| formula | symmetry | functional | mean Cd-site bond distance (CN = 6) [Å] |
|---|---|---|---|
| Sr2RuCdO6 | C2/m | DFT-r2SCAN | 2.246 |